First-principles data

formula & symmetry & method & result \\
\hline
calcium metaniobate (CaNb₂O₆) & No. 12 & r²SCAN & nearest-neighbour Nb–O distance 1.81 Å; nearest-neighbour Ca–O distance 2.33 Å \\
BaMg2 & Fd-3m & r²SCAN & shortest Mg–Mg bond length 3.31 Å; nearest-neighbour Ba–Mg distance 3.88 Å \\
C₁₀H₈CuN₁₀ & No. 14 & r2SCAN+rVV10 & nearest-neighbour N–H distance 1.03 Å; nearest-neighbour C–H distance 1.08 Å; nearest-neighbour C–N distance 1.17 Å; nearest-neighbour Cu–N distance 1.97 Å \\
Ba₂NbSbO₆ & No. 59 & r²SCAN & nearest-neighbour Nb–O distance 1.85 Å; nearest-neighbour Sb–O distance 1.98 Å; nearest-neighbour Ba–O distance 2.72 Å \\
Tb₂Mg₃Ni₂ & No. 65 & r²SCAN & shortest Ni–Ni bond length 2.50 Å; nearest-neighbour Tb–Ni distance 2.77 Å; nearest-neighbour Mg–Ni distance 2.84 Å; shortest Mg–Mg bond length 3.16 Å \\
Li2HfCl6 & P-31c & r2SCAN+rVV10 & nearest-neighbour Hf–Cl distance 2.45 Å; nearest-neighbour Li–Cl distance 2.54 Å \\
IrPt₂Zn₄ & No. 65 & r²SCAN & nearest-neighbour Ir–Zn distance 2.58 Å; nearest-neighbour Pt–Zn distance 2.58 Å \\
La₂NiAs₂ & No. 194 & r²SCAN & nearest-neighbour Ni–As distance 2.45 Å; nearest-neighbour La–As distance 3.06 Å \\
rubidium copper trichloride (RbCuCl₃) & No. 194 & r2SCAN+rVV10 & nearest-neighbour Cu–Cl distance 2.42 Å; nearest-neighbour Rb–Cl distance 3.43 Å \\
RaPtH₃ & No. 15 & r²SCAN & nearest-neighbour Pt–H distance 1.65 Å; nearest-neighbour Ra–H distance 2.78 Å \\
NaLiReCl₆ & No. 163 & r²SCAN & nearest-neighbour Re–Cl distance 2.37 Å; nearest-neighbour Li–Cl distance 2.54 Å; nearest-neighbour Na–Cl distance 2.82 Å \\
MoPt₉Al₂ & No. 123 & r²SCAN & nearest-neighbour Pt–Al distance 2.70 Å; nearest-neighbour Mo–Pt distance 2.76 Å; shortest Pt–Pt bond length 2.76 Å \\
CuPO₃ & No. 148 & r²SCAN & nearest-neighbour P–O distance 1.49 Å; nearest-neighbour Cu–O distance 1.85 Å \\
GdZnGe & No. 194 & r²SCAN & nearest-neighbour Zn–Ge distance 2.48 Å; nearest-neighbour Gd–Zn distance 2.96 Å; nearest-neighbour Gd–Ge distance 3.06 Å \\
Sr₃Cu₂IrO₉ & No. 164 & r²SCAN & nearest-neighbour Cu–O distance 1.91 Å; nearest-neighbour Ir–O distance 1.92 Å; nearest-neighbour Sr–O distance 2.69 Å \\
K₂Cu₃P₄O₁₂F₄ & No. 14 & r2SCAN+U & nearest-neighbour P–O distance 1.50 Å; nearest-neighbour P–F distance 1.57 Å; nearest-neighbour Cu–O distance 1.92 Å; nearest-neighbour K–F distance 2.70 Å \\